[r²SCAN with HSE06 band edges] Li3BN2 (P21/c), interstitial N: zero-phonon line for electron capture in charge state 0 = 2.42 eV, reorganization energy for electron capture by the q = 0 defect = 1.45 eV, average phonon energy for electron capture in charge state 0 = 99 meV, classical energy barrier to non-radiative electron capture by the defect in charge state 0 = 0.16 eV, vertical emission energy for radiative electron capture by the 0 state = 0.97 eV, emission FWHM at 300 K for electron capture in charge state 0 = 0.91 eV
[DFT (r2SCAN)] Ca6Pt2Au (Immm): lightness in the CIE L*a*b* color space = 89, a* value = -9, b* coordinate in CIELAB colour space = 6, C* = 11